DFT results

compound	space group	theory	result
Cu3Sc4Te8 (copper scandium telluride)	Imm2	r2SCAN+rVV10	unit-cell volume 810.0 Å³; number of atoms in the cell 30; volume per atom 27.00 Å³
Li2FeAlO4	P2/m	r2SCAN+U	unit cell volume (Z = 1) 68.72 Å³; volume per atom 8.590 Å³
Co3Ge2 (cobalt germanide)	P-6m2	DFT (PBEsol)	unit cell volume 62.30 Å³; number of formula units Z 1
PrLiIn5 intermetallic	P4/mmm	DFT (PBEsol)	volume of the conventional unit cell (7 atoms) 166.0 Å³; volume per atom 23.72 Å³
chalcopyrite CuTlSe2	-	DFT (PBEsol)	unit-cell volume (16 atoms) 402.7 Å³; volume per atom 25.17 Å³
chalcopyrite-type ZnSnP2	-	MACE-MPA-0 (machine-learned potential)	unit cell volume (Z = 4) 373.8 Å³; volume per atom 23.36 Å³
Pb3Ga4O12	P-1	DFT (r2SCAN)	volume of the unit cell (38 atoms) 437.8 Å³; volume per atom 11.52 Å³
WIrB (tungsten iridium boride)	Pnma	DFT (r2SCAN)	unit cell volume (Z = 4) 143.2 Å³
Zn2SnSiN4	I-4	DFT (LDA)	conventional cell volume 182.3 Å³; number of formula units Z 2
PtTe2	P-3m1	r2SCAN+rVV10	conventional cell volume (3 atoms) 74.97 Å³
rock-salt InN	-	DFT (PBEsol)	unit cell volume 100.4 Å³; number of formula units Z 4; volume per atom 12.55 Å³
C15 CaPd2	Fd-3m	DFT (r2SCAN)	conventional cell volume (Z = 8) 451.0 Å³
MgSc2CAs	P4/mmm	hybrid DFT (HSE06)	unit cell volume (5 atoms) 83.85 Å³
AgPt4Te8 (silver platinum telluride)	F-43m	r2SCAN+rVV10	conventional cell volume (Z = 4) 1435 Å³
GdLaO3	P3m1	DFT (PBEsol)	unit-cell volume 74.58 Å³; number of formula units Z 1
InAl5N5Sb	P3m1	MACE-MPA-0 (machine-learned potential)	cell volume (12 atoms) 164.1 Å³; volume per atom 13.67 Å³
NiSi (nickel silicide)	Fm-3m	DFT (r2SCAN)	cell volume 104.2 Å³; number of atoms in the cell 8
CsVS2 (cesium vanadium sulfide)	C2/c	DFT (r2SCAN)	cell volume (16 atoms) 486.6 Å³; volume per atom 30.41 Å³
Eu2SiO4	Fddd	DFT (r2SCAN)	cell volume (56 atoms) 832.7 Å³
Sr2In3 intermetallic	Cmce	DFT (r2SCAN)	conventional cell volume 651.8 Å³; number of formula units Z 4; volume per atom 32.59 Å³
VFeZn12 intermetallic	Cmmm	DFT (PBE)	volume of the conventional unit cell 436.2 Å³; number of atoms in the cell 28
ordered Zr0.5Ti0.5Zn2	F-43m	MACE-MPA-0 (machine-learned potential)	unit cell volume (24 atoms) 382.9 Å³; volume per atom 15.95 Å³
AlZn2SbO6	R3	hybrid DFT (HSE06)	conventional cell volume (hexagonal axes) 302.8 Å³; number of atoms in the cell 30
α-FeSO4	Cmcm	MACE-MPA-0 (machine-learned potential)	unit-cell volume (Z = 4) 295.4 Å³; volume per atom 12.31 Å³
CuAu-I-type Ga2AsSb	-	TPSS	unit cell volume 105.2 Å³; number of formula units Z 1
BaZnFeH6 (barium zinc iron hydride)	F-43m	SevenNet-0 (machine-learned potential)	volume of the conventional unit cell (36 atoms) 397.2 Å³
PdSi	P63/mmc	PW91	unit-cell volume (Z = 2) 64.29 Å³
BaSn intermetallic	Cmcm	revPBE	cell volume V (8 atoms) 331.7 Å³
ordered Rb0.5Li0.5TlTe	Pmc21	r2SCAN+rVV10	volume of the conventional unit cell 416.2 Å³; number of atoms in the cell 12; volume per atom 34.68 Å³
α-Ti	P63/mmc	DFT (PBE)	volume of the unit cell (2 atoms) 34.59 Å³
MgScNO	P4/mmm	r2SCAN+rVV10	conventional cell volume 42.17 Å³; number of atoms in the cell 4
ZrSnTe4 (zirconium tin telluride)	Cmc21	rev-vdW-DF2	volume of the unit cell (24 atoms) 759.4 Å³